Computed values

YHf2N3 (P-3m1); DFT (PBEsol); lowest optical phonon at the zone centre (negative if imaginary) 103.9 cm⁻¹; resistivity from phonons at 300 K (in the basal plane) 12.82 μΩ cm; resistivity from phonons at 300 K (along c) 12.62 μΩ cm; electron-phonon coupling constant λ 0.519; electrons' mean free path at 300 K 8.279 nm